First-principles data

Formula & Space group & System & expt. & Method & Result \\
\hline
SnAg₄Mg & Cmmm & - & - & r²SCAN & formation energy relative to the convex hull 34 meV/atom; E_coh 2.79 eV per atom; density of states at the Fermi level 0.26 per eV per atom; Sommerfeld constant without mass enhancement 3.66 mJ/(mol K²); ρ 8.55 g/cm³; ΔH_f (incl. SOC) -0.053 eV per atom \\
β-MoB & Cmcm & +2.4% biaxial strain parallel to (100) & unstrained MoB (phase not stated): Sommerfeld coefficient = 2.32 mJ/(mol K²) & PBEsol+DMFT & coefficient of the T-linear term in the electronic heat capacity 2.524 mJ/(mol K²) \\
TlSbH2Cl8 & P-1 & - & - & r2SCAN+rVV10 & phonon entropy at 50 K 101 J/(mol K); phonon entropy at 100 K 203 J/(mol K); phonon entropy at 200 K 350 J/(mol K); phonon entropy at 298 K 451 J/(mol K); phonon entropy at 600 K 641 J/(mol K); phonon entropy at 1000 K 785 J/(mol K) \\
Sc2CoGe2 & C2/m & - & - & r²SCAN & formation energy relative to the convex hull 12 meV/atom; E_coh 4.87 eV per atom; density of states at the Fermi level 0.57 per eV per atom; Sommerfeld constant without mass enhancement 6.70 mJ/(mol K²); ρ 5.75 g/cm³ \\
TiWSiC₃ & P3m1 & - & - & PBEsol+DMFT & coefficient of the T-linear term in the electronic heat capacity 7.146 mJ/(mol K²) \\
Cr₅Bi₆Se₁₆ & P1̄ & - & - & r²SCAN & formation energy relative to the convex hull 43 meV/atom; E_coh 3.22 eV per atom; density of states at the Fermi level 0.16 per eV per atom; Sommerfeld constant without mass enhancement 10.3 mJ/(mol K²); ρ 6.89 g/cm³; ΔH_f (incl. SOC) -0.530 eV per atom \\
Al₂Ni₄HfLa & P6̄m2 & - & - & r²SCAN & formation energy relative to the convex hull 49 meV/atom; E_coh 5.04 eV per atom; density of states at the Fermi level 0.73 per eV per atom; Sommerfeld constant without mass enhancement 13.68 mJ/(mol K²); ρ 7.77 g/cm³; ΔH_f (incl. SOC) -0.530 eV per atom \\
Pd₇SrSb₂P₂ & C2/m & - & - & r²SCAN & formation energy relative to the convex hull 105 meV/atom; E_coh 4.08 eV per atom; density of states at the Fermi level 0.44 per eV per atom; Sommerfeld constant without mass enhancement 12.5 mJ/(mol K²); ρ 8.33 g/cm³; ΔH_f (incl. SOC) -0.545 eV per atom \\